First-principles data

LDA gives CaAu2Se2 [P-3m1] a unit cell volume of 112.3 Å³, a number of formula units Z of 1 and a volume per atom of 22.46 Å³.
PBEsol predicts that Pt6CdAg3 [Pm] has a unit cell volume (10 atoms) of 156.5 Å³ and a volume per atom of 15.65 Å³.
PBE gives Pb3Si3N8 [P-6] a unit cell volume (Z = 1) of 198.5 Å³ and a volume per atom of 14.18 Å³.
N12 gives LaLiCu2Ni2 [P-3m1] a unit cell volume of 92.43 Å³, a number of atoms in the cell of 6 and a volume per atom of 15.41 Å³.
r2SCAN gives Ba6SnS8 [Fm-3m] a unit cell volume (60 atoms) of 2016 Å³.
PBEsol predicts that RbKCaO2 [I4mm] has a unit cell volume of 243.5 Å³ and a number of atoms in the cell of 10.
r2SCAN gives Hf2NbIn [P4/mmm] a unit cell volume of 83.56 Å³ and a number of atoms in the cell of 4.
r²SCANh gives HgAs2S4 [C2] a unit cell volume of 368.1 Å³ and a number of formula units Z of 2.
r2SCAN predicts that SrRh2O4 [Pmmn] has a unit cell volume of 374.6 Å³ and a number of formula units Z of 4.
PBE gives 3R-silver cobaltite a unit cell volume (hexagonal axes) of 131.5 Å³ and a number of atoms in the cell of 12.
r2SCAN predicts that FePd3Cu2 [Cmmm] has a unit cell volume of 322.6 Å³ and a number of formula units Z of 4.
PBEsol predicts that AgAlSeS [I212121] has a unit cell volume of 356.2 Å³ and a number of atoms in the cell of 16.
PBE gives Ag5AsS4 [Cmc21] a unit cell volume (Z = 4) of 887.2 Å³.
r2SCAN gives CaLaPdGa [F-43m] a unit cell volume (Z = 4) of 391.5 Å³ and a volume per atom of 24.47 Å³.
PET-MAD-S 1.6 (machine-learned potential) gives Ra2LuMoO6 [Fm-3m] a unit cell volume (40 atoms) of 597.2 Å³.
vdW-DF predicts that NiCu5 [C2/m] has a unit cell volume of 148.9 Å³ and a number of formula units Z of 2.